Within r2SCAN+U, NaNpWO4(SO4) [C2] is found to have a nearest-neighbour bond length d(S–O) of 1.49 Å, a nearest-neighbour bond length d(W–O) of 1.78 Å, a nearest-neighbour bond length d(Np–O) of 2.40 Å and a nearest-neighbour bond length d(Na–O) of 2.45 Å.